Calculated properties

Compound; Symmetry; Method; Average interband ε₂ between 800 and 2500 nm
tetragonal ordered Sc₃Ga₀.₅Al₀.₅; P4/mmm; r²SCAN; 35
monoclinic Sr₂PdSb₂; C2/m; r2SCAN+rVV10; 8.6